DFT results

## orthorhombic MgTi2N3 [Immm], spin-orbit: if heavy
r²SCAN results
resistivity at 300 K of a square wire 8 nm wide in r2SCAN, with any correction for spin-orbit coupling: 33.1 μΩ cm

## hexagonal Ti2SiC [P63/mmc], spin-orbit: if heavy
r²SCAN results
resistivity at 300 K of a square wire 8 nm wide in r2SCAN, with any correction for spin-orbit coupling: 26.3 μΩ cm

## rhombohedral NaCa2C6S2 [R3m], spin-orbit: if heavy
r²SCAN results
resistivity at 300 K of a square wire 8 nm wide in r2SCAN, with any correction for spin-orbit coupling: 18.4 μΩ cm